Task: estimate the PBEsol result for Ba2Cu2Cd2Te5 (P1).
Answer: conventional cell volume 667.5 Å³, number of formula units Z 2 and volume per atom 30.34 Å³

Task: estimate the r2SCAN result for BaMgIrAl2 (P4/mmm).
Answer: unit cell volume 118.7 Å³ and number of atoms in the cell 5

Task: estimate the r2SCAN result for trigonal LiN$_{2}$NaTh (P$\bar{3}$m1, trigonal).
Answer: volume of the conventional unit cell 144.5 Å³, number of formula units Z 2 and volume per atom 14.45 Å³

Task: estimate the r2SCAN result for Fe3Ni2 (C2/m).
Answer: unit cell volume 113.3 Å³ and number of atoms in the cell 10

Q: What does r2SCAN give for monoclinic Sb$_{2}$YZr (C2/m, monoclinic)?
A: The unit cell volume (Z = 2) is 217.1 Å³ and the volume per atom is 27.14 Å³.

Q: What does LDA give for hexagonal AgCuSr (P$\bar{6}$m2, hexagonal)?
A: The unit cell volume (3 atoms) is 66.75 Å³.

Q: What does HSE06 give for trigonal Cd$_{4}$MgSe$_{8}$Zn$_{3}$ (P3m1, trigonal)?
A: The volume of the unit cell is 422.8 Å³ and the number of atoms in the cell is 16.

Q: What does PBEsol give for monoclinic CoFe$_{2}$Ge (C2/m, monoclinic) (remark: doubtful: it relaxed to a cell whose proportions differ from the given one's by over 8%)?
A: The conventional cell volume (Z = 2) is 90.47 Å³ and the volume per atom is 11.31 Å³.